Calculated properties

formula, symmetry, theory, remark, result
tetragonal La6YCd, No. 99, r2SCAN, -, density 6.03 g/cm³; cohesive energy 3.72 eV/atom; states at Fermi level 0.86 per eV per atom
a-Ta0.51Te0.49O2.255, -, r²SCAN+rVV10, a learned potential made the glass, density 6.53 g/cm³
trigonal Sc15Hf11N27, No. 156, r²SCAN+rVV10, -, density 8.23 g/cm³; energy above competing phases 43 meV/atom; cohesive energy 7.18 eV/atom; states at Fermi level 0.16 per eV per atom
amorphous Ge15Se75Te10, -, r²SCAN+rVV10, a learned potential made the glass, density 4.399 g/cm³; Young's modulus 13.527 GPa; mean coordination 2.317; mean bond length 2.411 Å; formation energy -0.044 eV/atom